First-principles data

* In2S2Se in No. 9: GGA-PBEsol cell volume 539.5 Å³, number of atoms in the cell 20, volume per atom 26.98 Å³
* Ho(IO3)3 in No. 14: r²SCAN volume of the conventional unit cell (52 atoms) 787.3 Å³, volume per atom 15.14 Å³
* Cd5S2Se2Te in No. 160: LDA cell volume V (hexagonal axes) 655.0 Å³, number of atoms in the cell 30
* Sc4Sb3As in No. 221: GGA-PBEsol volume of the conventional unit cell 187.3 Å³, number of atoms in the cell 8, volume per atom 23.42 Å³
* Ba2Mn3GaAs4 in No. 21: r²SCAN volume of the unit cell (20 atoms) 469.2 Å³
* VPd6Zn5 in No. 65: r²SCAN unit cell volume (Z = 2) 339.1 Å³
* Ba2Zn11Mn2As2Te6Se6 in No. 115: r²SCAN+rVV10 conventional cell volume (29 atoms) 736.3 Å³, volume per atom 25.39 Å³
* silver in No. 225: rSCAN volume of the conventional unit cell 68.94 Å³, number of atoms in the cell 4
* ZnAlSbTe in No. 25: r²SCAN+rVV10 unit-cell volume (4 atoms) 114.8 Å³, volume per atom 28.71 Å³
* TiIr in No. 123: r²SCAN unit-cell volume 29.74 Å³, number of formula units Z 1
* IrSn2 in No. 140: PET-OMat-S (machine-learned potential) unit cell volume 245.8 Å³, number of atoms in the cell 12, volume per atom 20.49 Å³
* CuFeSb in No. 160: GGA-PBEsol unit cell volume (hexagonal axes, 18 atoms) 283.6 Å³, volume per atom 15.76 Å³
* TaW2Mo in No. 47: GGA-PBEsol volume of the unit cell 64.05 Å³, number of atoms in the cell 4
* Ba8Bi2P3I in No. 5: r²SCANh cell volume (28 atoms) 1088 Å³
* CuAu2In in No. 123: r²SCAN+rVV10 cell volume V (4 atoms) 67.29 Å³, volume per atom 16.82 Å³
* HfTe in P4/nmm: r²SCAN unit-cell volume (4 atoms) 103.2 Å³, volume per atom 25.81 Å³
* GdCr4C4 in No. 87: r²SCAN (remark: doubtful) cell volume V (18 atoms) 197.8 Å³
* AgHg2Cu3 in P-3m1: PET-OMat-S (machine-learned potential) volume of the unit cell 96.42 Å³, number of formula units Z 1
* CaLaGaSn in No. 38: PET-MAD-S 1.6 (machine-learned potential) volume of the unit cell 234.4 Å³, number of formula units Z 2
* RbCuI4 in No. 84: r²SCAN unit cell volume 494.2 Å³, number of formula units Z 2
* AlV2F9 in No. 164: r²SCAN+U cell volume 162.2 Å³, number of atoms in the cell 12
* Ba2AgAs in No. 225: r²SCAN+rVV10 unit-cell volume 506.2 Å³, number of atoms in the cell 16
* P8Te3 in No. 166: r²SCAN+D4 cell volume (hexagonal axes, Z = 3) 685.4 Å³
* niobium digermanide in No. 139: r²SCAN unit-cell volume 97.56 Å³, number of formula units Z 2